- orthorhombic diphosphorus trisulfide (Pnn2): r2SCAN+rVV10 net magnetic moment μ 0.0 μB/atom
- tetragonal Y-Zr-Pd compound YZrPd6 (P4/mmm): r2SCAN meta-GGA volume 17 A^3/atom
- monoclinic barium palladium tin silicide (Ba2Pd6SnSi) (C2/m): r2SCAN meta-GGA reflectance at 450 nm 51 %, reflectance at 550 nm 51 %, reflectance at 633 nm 51 %, reflectance at 650 nm 51 %
- tetragonal Ba-Mg-Au-Sn compound Ba2MgAu4Sn3 (P-4m2): r2SCAN meta-GGA average QTAIM charge of Ba 1.30 e, average QTAIM charge of Mg 1.48 e, average QTAIM charge of Au -1.20 e, average QTAIM charge of Sn 0.23 e
- TlBaLaBr6 (P-31c): r2SCAN+rVV10 Tl 6s orbital occupancy per atom 2.0, occupied Tl 6s band center relative to the valence band maximum -3.27 eV, Tl 6p orbital occupancy per atom 0.8, Ba 5p orbital occupancy per atom 6.0, occupied Ba 5p band center relative to the valence band maximum -11.61 eV, La 5d orbital occupancy per atom 1.6
- Mg3ZnO4 (Imm2): optPBE-vdW heat of formation -2.6 eV atom⁻¹
- orthorhombic aluminum niobium oxide (Al2NbO5) (Pnnm): r2SCAN meta-GGA heat of formation -3.0 eV atom⁻¹
- tetragonal Sr2CuO2F2 (I4/mmm): MACE-MPA-0 (machine-learned potential) lowest q = 0 optical phonon frequency ν_opt (minus sign if imaginary) 112.1 1/cm
- trigonal barium iron aluminum oxide (Ba3Fe2AlO9) (P-3m1), Sr dopant on a Ba site (site 2 of 2), 1 in 9: DFT-LDA DOS within ~0.4 eV of EF 0.250 states/eV per atom, electron spin polarization in an energy window around EF 10.72 %, net spin magnetic moment per cell 20.93 Bohr magnetons, largest atomic spin magnetic moment 3.554 Bohr magnetons
- tetragonal Ti-Ru-Pd compound Ti5RuPd4 (P4/mmm): r2SCAN meta-GGA principal component of the electric field gradient at the ruthenium site 5.58 ×10²¹ V/m², electric field gradient asymmetry η at the ruthenium nucleus 0.00, magnitude of e²qQ/h at the Ru site 62.0 MHz, highest ν_NQR(Ru) 18.6 MHz
- orthorhombic Sr-Cu-Ga compound Sr2Cu2Ga (Immm): PET-OMAD-S (machine-learned potential) polycrystalline shear modulus in the Voigt-Reuss-Hill approximation 16.29 GPa, Hill-averaged Young's modulus 41.78 GPa, Poisson's ratio (Voigt–Reuss–Hill average) 0.283, polycrystalline longitudinal sound velocity 3.189 km s⁻¹, polycrystalline transverse sound velocity 1.755 km s⁻¹, θD from elastic constants 203.7 K
- RbPbIrH6 (P3m1): DFT (PBEsol) volume 14 A^3/atom